LaSe₂ in No. 14, P-for-Se substitution, 4e (0.5, 0.68, 0.38), under optimal growth conditions for forming this defect; r2SCAN+rVV10 with HSE06 band edges; E_form (E_F at midgap) 0.26 eV
Zr₂TcIn in No. 225; r2SCAN meta-GGA; ρ_calc 8.28 g/cm³; energy relative to competing phases 159 meV/atom; energy of cohesion 5.31 eV per atom; electronic density of states at the Fermi level N(E_F) 0.52 per eV per atom
WP in P-6m2; r2SCAN meta-GGA; visible transmittance T_vis at a film thickness of 10 nm 29 %; energy width ΔE of the hyperbolic window 0.00 eV; interband ε_2 averaged over 800–2500 nm 6.3
Ga₄Al₃As₇ in No. 5, C2 ordered phase, 48% dissimilar pairs; rev-vdW-DF2 (remark: doubtful: it includes the strain energy of another functional's geometry); enthalpy of formation -0.4 eV per atom
Mg₅SSe₄ in No. 71; GW (G0W0@HSE06); computed smallest direct gap 3.383 eV
Rh₄CuAl₅ in No. 187; MACE-MPA-0 (machine-learned potential); atomic volume 14 Å3/atom
LiBiO3 in Pccn; r2SCAN meta-GGA; electron band mass 0.32 m0
CaLa₃Co₂O₈ in No. 8; r2SCAN+U; electron band mass 2.60 m0
NpH₂Cl₈ in No. 12; HSE06 hybrid DFT; computed smallest direct gap 2.42 eV
CaAu in Cmcm; r2SCAN meta-GGA; 5d orbital population per Au atom (occupied states) 9.8; barycentre of the filled part of the Au 5d band referenced to the Fermi energy -4.82 eV
delta1-MoN; r2SCAN meta-GGA; R(450 nm) 31 %; R(550 nm) 37 %; R(633 nm) 63 %; R(650 nm) 69 %
C2As2F12N2Te4 in P21/c; rVV10; atomic volume 18 Å3/atom
BiB3O6 in Pca21, O vacancy, site 4a at 0.21 0.31 0.54; r2SCAN with HSE06 band edges; zero-phonon line (ZPL) for hole capture at q = 0 3.41 eV; relaxation energy for hole capture in charge state 0 1.20 eV; average phonon energy for hole capture in charge state 0 66 meV; classical hole capture barrier from the configuration coordinate diagram (initial charge 0) 1.02 eV; PL band maximum ħω_max for radiative capture of a VBM hole in charge state 0 2.21 eV; photoluminescence linewidth at 300 K for recombination of a valence-band hole with the defect in charge state 0 0.72 eV
Cd₃ZnTe₄ in No. 215; r2SCAN+rVV10; first-neighbor distance r(Zn–Te) 2.66 Å; first-neighbor distance r(Cd–Te) 2.82 Å
CuPt-ordered GaAlAs2 in R3m; derived from AMSET without the carriers' screening of phonons (r2SCAN's bands fitted to HSE06's, with spin-orbit coupling), and from the phonons' Boltzmann equation (r2SCAN); p-type zT_max at 600 K with κ_lat extrapolated from 300 K 0.085
Y₄GaC₂Bi in No. 187; r2SCAN meta-GGA; electronic DOS at the Fermi energy 0.20 per eV per atom
YRuSn3 in I4mm; r2SCAN meta-GGA; ε_2 at 0.5 eV excluding the intraband (Drude) term 19; ε_2 at 0.75 eV excluding the intraband (Drude) term 31; ε_2 at 1 eV excluding the intraband (Drude) term 25; ε_2 at 1.25 eV excluding the intraband (Drude) term 26; ε_2 at 1.5 eV excluding the intraband (Drude) term 32; ε_2 at 2 eV excluding the intraband (Drude) term 23
Ba₂SiO₄ in No. 11, (010) face, 8.5 Å thick layer; HSE12s (remark: doubtful: it includes the strain energy of another functional's geometry); surface energy 0.6 J/m²
CrSe2 in P-3m1; r2SCAN+rVV10; electronic DOS at the Fermi energy 0.49 per eV per atom
C₁₄H₁₀N₂NiO₄S₄ in No. 2; r2SCAN meta-GGA; E_g (r2SCAN, no SOC) 0.65 eV
RhPt₂Cu₈ in No. 12; r2SCAN meta-GGA; atomic volume 12 Å3/atom
NdRhSi₂ in No. 63, (010) face, a half-occupied layer of Si termination above Nd and, on the other side, a half-occupied layer of Si termination above Si; r2SCAN meta-GGA; mean specific surface energy 1.71 J/m²; mean surface stress (f_xx + f_yy)/2 (tension positive) 0.3 N/m
Ca₂SnO₄ in No. 55, Mg interstitial defect; r2SCAN meta-GGA (remark: with the framework broken); Mg binding energy (one added atom) -0.98 eV
LaCuSi3 in I4mm; DFT (PBEsol); lowest optical-branch frequency at the BZ center (negative for an imaginary mode) 116.7 cm-1